[r²SCAN] α-quartz silicon(IV) oxide, Zr_Si–Zr_Si center: donor level (+1/0) above Ev = 0.00 eV, acceptor level (0/-1) above Ev = 6.02 eV
[HSE] BeLiN (space group P2_1/c, monoclinic), Si_N: acceptor level (0/-1) above Ev = 2.37 eV, acceptor level (0/-1) below Ec = 1.53 eV
[r²SCAN] indium gallium zinc oxide (space group P2/m, monoclinic), V_Ga–Sn_In center, an ordered alloy (remark: Sn_In–v_Ga(+2) can rearrange into a lower defect; the host may rearrange around Sn_In–v_Ga(+2); the host may rearrange around Sn_In–v_Ga(+1)): double donor level (+2/+1) above Ev = -0.33 eV
[r2SCAN with HSE06 band edges] AgScSe2 (space group P-3m1), interstitial H: transition level (+1/-1) above Ev = 0.74 eV, transition level (+1/-1) below Ec = 0.77 eV
[r2SCAN with HSE06 band edges] monoclinic bismuth scandium oxide, Zr_Sc, site 4e at 0 0.25 0.25: donor level (+1/0) above Ev = 3.24 eV
[r2SCAN with HSE06 band edges] Dy2OS2 (space group P2_1/c, monoclinic), vanadium replacing Dy, site 4e at 0.08 0.14 0.32 (remark: 4f levels left out): double donor level (+2/+1) above Ev = 0.34 eV, double donor level (+2/+1) below Ec = 3.20 eV, donor level (+1/0) above Ev = 0.99 eV, donor level (+1/0) below Ec = 2.55 eV, acceptor level (0/-1) above Ev = 2.11 eV, acceptor level (0/-1) below Ec = 1.43 eV
[r2SCAN with HSE06 band edges] PdNa2O2 (space group Immm, orthorhombic), V_Na (remark: further charges may be stable): acceptor level (0/-1) above Ev = 0.79 eV, acceptor level (0/-1) below Ec = 2.32 eV
[r²SCAN] diamond cubic elemental silicon (space group Fd-3m, cubic), V_Si–Al_Si center: donor level (+1/0) above Ev = 0.03 eV, acceptor level (0/-1) above Ev = 0.29 eV, double acceptor level (-1/-2) above Ev = 0.68 eV
[HSE] 2H-WSe2 (space group P63/mmc), B on Se's site: acceptor level (0/-1) above Ev = 0.25 eV, acceptor level (0/-1) below Ec = 1.27 eV
[HSE] Ga2BaGe2O8 (space group P2_1/c, monoclinic), Ga_Ge, site 4e at 0.06 0.08 0.74 (remark: further charges may be stable): acceptor level (0/-1) above Ev = 1.41 eV, acceptor level (0/-1) below Ec = 3.92 eV
[HSE] a-N18.18O45.45Si36.36, Ga_Si, mean over sites (remark: this method failed its lab check in oxides; a learned potential made the glass; HSE06 spreads holes too much in silica; often metastable; the carrier often lies away from the defect): double acceptor level (-1/-2) above Ev = 5.39 eV, double acceptor level (-1/-2) below Ec = 0.07 eV
[HSE] a-Hf33.33O66.67, Br_O, mean over sites (remark: this method failed its lab check; a learned potential made the glass; the carrier often lies away from the defect): donor level (+1/0) above Ev = 4.58 eV, donor level (+1/0) below Ec = 1.03 eV, acceptor level (0/-1) above Ev = 4.55 eV, acceptor level (0/-1) below Ec = 1.06 eV, transition level (+1/-1) above Ev = 4.57 eV, transition level (+1/-1) below Ec = 1.05 eV
[HSE] tetragonal barium metatitanate (space group P4mm, tetragonal), Eu_Ba (remark: By its imaginary polar vibration the perfect crystal would distort at 0 K, and these numbers are for the undistorted form): donor level (+1/0) above Ev = 2.37 eV, donor level (+1/0) below Ec = 0.98 eV
[HSE] CdAg2SiSe2S2 (space group C2, monoclinic), Sr_Ag: donor level (+1/0) above Ev = 1.69 eV, donor level (+1/0) below Ec = 0.03 eV
[r2SCAN with HSE06 band edges] lanthanum oxysulphate (space group C2/c, monoclinic), O_i: double donor level (+2/+1) above Ev = 0.99 eV, double donor level (+2/+1) below Ec = 5.81 eV, donor level (+1/0) above Ev = 1.01 eV, donor level (+1/0) below Ec = 5.78 eV, acceptor level (0/-1) above Ev = 3.23 eV, acceptor level (0/-1) below Ec = 3.56 eV
[HSE] hexagonal lanthanum sesquioxide, Zr_La–Sr_La center (remark: the host may rearrange around Sr_La–Zr_La(+1)): donor level (+1/0) above Ev = 0.76 eV, donor level (+1/0) below Ec = 4.54 eV